DFT (r2SCAN) run on BaAg2Te2 (C2/m) finished: density = 6.45 g cm⁻³, energy above the lowest-energy combination of other phases = 25 meV/atom, cohesion energy = 3.37 eV/atom
r²SCAN+rVV10 run on Ba2NBr (P-3m1) finished: density = 5.46 g cm⁻³, cohesion energy = 4.18 eV/atom
DFT (r2SCAN) run on Na3Sc2(BO3)3 (R-3c) finished: density = 2.62 g cm⁻³, energy above the lowest-energy combination of other phases = 4 meV/atom, cohesion energy = 6.11 eV/atom
DFT (r2SCAN) run on Mn6Co6BP5 (P21/m) finished: density = 7.10 g cm⁻³, energy above the lowest-energy combination of other phases = 23 meV/atom, cohesion energy = 4.51 eV/atom, density of states at the Fermi level = 0.31 per eV per atom